Simulation summary

r²SCAN with HSE06 band edges run on RuAsP in Pmn2₁, No. 31, Ge substitutional on P (Ge_P), Δμ at the growth limit of lowest defect ΔHf finished: defect formation enthalpy with the Fermi energy at midgap = 0.69 eV
HSE06 with r²SCAN's spin-orbit shift run on InOBr on ZrNBr finished: calculated bandgap of ZrNBr = 2.58 eV, calculated bandgap of InOBr = 3.65 eV
PBEsol run on Be₃ZnSe₄ in P4̄3m, No. 215, external pressure of 12 GPa finished: softest optical mode frequency at q = 0 (negative if unstable) = 89.63 cm⁻¹, average ε∞ = 6.593, Tr(κL)/3 at room temperature = 33.45 W/m-K, orientation-averaged phonon thermal conductivity at room temperature for isotopically pure material = 38.29 W/m-K, directionally averaged long-wavelength refractive index = 2.568, refractive index difference ne − no = 0.000
HSE06 run on Zr2AuGa in Pmm2 finished: electronic DOS in a window of about ±0.2 eV centered on the Fermi energy = 0.488 states/eV per atom, ⟨vF⟩ = 4.226 10⁵ m/s
r²SCAN+U shifted to the HSE06 gap run on RbKMnF₆ in F4̄3m, No. 216 finished: photon energy hν at the 10 per micron onset of direct absorption = 6.63 eV, direct contribution to the absorption coefficient at 589 nm = 0.00 per μm, ideal solar cell efficiency η (thickness L = 0.5 μm, direct absorption) = 0.0 %
r2SCAN run on HoCoGe2 in Cmcm, (010) surface, ending in Ge over Ho finished: E_surf = 1.44 J m-2
r2SCAN run on Ba₂VO₂F₅ in P1̄, No. 2 finished: B0 = 48 GPa
r²SCAN+U run on Ba₂Mn₂AlF₁₁ in P3₂, No. 145 finished: average Bader volume of Ba = 24.0 Å3, average Bader volume of Mn = 10.3 Å3, average Bader volume of Al = 3.0 Å3, average Bader volume of F = 14.1 Å3
r2SCAN run on BaMg₄Zn in Pmma, No. 51 finished: B0 = 29 GPa
MACE-MPA-0 (machine-learned potential) run on PdFe₁₅ in Pm3̄m, No. 221 finished: polycrystalline shear modulus in the Voigt-Reuss-Hill approximation = 85.86 GPa, Young's modulus (Voigt–Reuss–Hill average) = 223.2 GPa, stiffness matrix element C11 = 255.6 GPa, stiffness matrix element C12 = 150.6 GPa, stiffness matrix element C44 = 119.4 GPa, Voigt-Reuss-Hill Poisson ratio ν_VRH = 0.300
HSE06 run on K4ZnSeS2 in P21 finished: calculated direct gap Eg^dir = 2.82 eV, ρ_calc = 2.52 g/cm³, signed distance to the hull of all other phases (positive above) = 102 meV/atom
r2SCAN run on MnPd6Cu2 in C2/m finished: ΔHf = -0.14 eV per atom
HSE06 run on Ba₃(VO)₂(PO₄)₄ in P1̄, No. 2, vanadium self-interstitial (remark: further charges may be stable) finished: (2+/+) CTL above the VBM = 2.20 eV, (2+/+) CTL below the CBM = 1.02 eV
r2SCAN run on CaAgAu₃ in Cmcm, No. 63 finished: average Bader volume of Ca = 14.2 Å3, average Bader volume of Ag = 18.6 Å3, average Bader volume of Au = 24.0 Å3
r²SCAN+D3(BJ) run on BiTaTe₄ in C2/m, No. 12 (remark: doubtful: the result may have an error that comes from the set-up or the analysis) finished: mean first-shell distance at the Te site = 2.881 Å
r2SCAN run on La₂MgZn₄Al₃ in P4̄m2, No. 115 finished: ΔHf = -0.43 eV per atom
G0W0 from r²SCAN (with r²SCAN's spin-orbit coupling added) run on perovskite lanthanum scandate finished: calculated direct QP gap (G₀W₀+SOC) = 6.98 eV, lowest direct bandgap relative to the fundamental bandgap (one-shot GW with spin-orbit interaction) = 0.00 eV
r2SCAN run on Tb₄Ni₁₁In₂₀ in C2/m, No. 12 finished: average Bader volume of Tb = 17.9 Å3, average Bader volume of Ni = 15.7 Å3, average Bader volume of In = 20.7 Å3
r2SCAN run on YCu2ScO4 in P-3m1 finished: dimensionless Fröhlich coupling strength for electrons = 1.89, conduction-band polaron binding energy = 112 meV, polaron mass for electrons = 1.5 m_e, Fröhlich α (holes) = 4.17, polaronic binding energy of a hole = 258 meV
PBEsol run on YNiAl2 in Cmcm, (130) surface, no spin finished: E_surf = 1.62 J m-2
r²SCAN+rVV10 shifted to the HSE06 gap run on TeSe₂ in C2/m, No. 12 finished: RI (long-wavelength limit) = 3.53, high-frequency dielectric constant ε∞ = 12.4, n at 589 nm = 4.63, long-wavelength birefringence = 1.373, optical birefringence at 589 nm = 2.358, photon energy hν at the 1 per micron onset of direct absorption = 1.59 eV
r²SCAN with HSE06 band edges run on AgZnPS₄ in Pna2₁, No. 33, Zn vacancy (V_Zn), Δμ at the growth limit of lowest defect ΔHf (remark: further charges may be stable) finished: defect formation enthalpy with the Fermi energy at midgap = -0.08 eV
r²SCAN+rVV10 run on monoclinic Al₂Ge₂O₇(110) on monoclinic BiScO₃(010) finished: work of separation (WoS) = 1.39 J m-2, shortest interatomic distance across the interface = 1.75 Å
r2SCAN run on Mg2HfZn3 in P4/mmm finished: B0 = 74 GPa